Calculated properties

Cu2SnSeS2 (space group Cmc21)
functional: r2SCAN
elastic tensor component C44: 21.2 GPa
elastic tensor component C55: 22.6 GPa
elastic tensor component C66: 26.0 GPa

Cu₂HgGeSe₃S (space group #8)
functional: r2SCAN
elastic tensor component C44: 34.7 GPa
elastic tensor component C55: 34.8 GPa
elastic tensor component C66: 16.2 GPa
elastic tensor component C15: -0.8 GPa
elastic tensor component C25: 0.2 GPa
elastic tensor component C35: -1.2 GPa